DFT results

Task: estimate the r2SCAN + SOC result for PrP5 [P21/m] (remark: The undoped crystal's own electrons and holes change the coefficient by 10 μV/K or more up to 10¹⁸ per cm³ at 300 K, up to 10²⁰ at 600 K and up to 10²⁰ at 900 K, and the second set's often at heavier doping and lower temperature too. Those values, of which some even have their sign reversed, hang on the gap, and on giving electrons and holes the same relaxation time. r2SCAN usually makes a gap too narrow. In the DFT code and without spin-orbit coupling, HSE06 gives these bands a gap of 0.53 eV).
Answer: conductivity-to-relaxation-time ratio (undoped, most conductive direction, 300 K) 0.12 ×10¹⁸ per Ω m s, conductivity-to-relaxation-time ratio (undoped, most conductive direction, 600 K) 1.3 ×10¹⁸ per Ω m s, conductivity-to-relaxation-time ratio (undoped, most conductive direction, 900 K) 3.7 ×10¹⁸ per Ω m s, σ/τ (no doping, second principal direction, T = 300 K) 0.075 ×10¹⁸ per Ω m s, σ/τ (no doping, second principal direction, T = 600 K) 0.77 ×10¹⁸ per Ω m s and σ/τ (no doping, second principal direction, T = 900 K) 2.1 ×10¹⁸ per Ω m s

Task: estimate the r2SCAN + SOC result for CoAs2 [P21/c] (remark: The undoped crystal's own electrons and holes change the coefficient by 10 μV/K or more up to 10¹⁸ per cm³ at 300 K, up to 10²⁰ at 600 K and up to 10²⁰ at 900 K, and the second set's often at heavier doping and lower temperature too. Those values, of which some even have their sign reversed, hang on the gap, and on giving electrons and holes the same relaxation time. r2SCAN usually makes a gap too narrow. HSE06 gives these bands a gap of 0.28 eV).
Answer: lowest principal conductivity over scattering time at 300 K without doping 0.025 ×10¹⁸ per Ω m s, lowest principal conductivity over scattering time at 600 K without doping 0.85 ×10¹⁸ per Ω m s and lowest principal conductivity over scattering time at 900 K without doping 3.3 ×10¹⁸ per Ω m s

Task: estimate the HSE06 + SOC result for aluminum antimonide.
Answer: ratio of electrical conductivity to relaxation time at 900 K without doping 0.00083 ×10¹⁸ per Ω m s

Q: What does r2SCAN + SOC give for Cd₄BeTe₅ [I-4]?
A: The intrinsic σ/τ along the a axis at 900 K is 0.00087 ×10¹⁸ per Ω m s and the intrinsic c-axis conductivity per unit relaxation time (σc/τ) at T = 900 K is 0.00088 ×10¹⁸ per Ω m s.